Computed values

With r2SCAN, we obtain for Cu₂Mn₃Se₄ (space group Pna2₁, #33) a bulk modulus B0 of 55 GPa.